Calculated properties

Formula	Symmetry	Case	Method	Result
V3Rh4Ga	P21	-	DFT-r2SCAN	magnetic moment 0.00 μB per atom
RhPt3(11-20) surface	R-3m	12.4 Å film	DFT-r2SCAN	mean distance to the nearest neighbour 2.665 Å; distance between the film's outermost nuclei 10.82 Å; shortest distance between two atoms 2.561 Å
Zr3VFe4	P4/mmm	-	DFT-r2SCAN	elastic constant (C11) 208 GPa; elastic constant (C12) 56.6 GPa; elastic constant (C13) 60.4 GPa; elastic constant (C33) 200 GPa; elastic constant (C44) 37.8 GPa; elastic constant (C66) 48.0 GPa
VW4Mo2	P-1	-	DFT-r2SCAN	elastic constant (C44) 133 GPa; elastic constant (C55) 149 GPa; elastic constant (C66) 149 GPa; elastic constant (C14) -0.1 GPa; elastic constant (C15) 0.7 GPa; elastic constant (C16) -0.8 GPa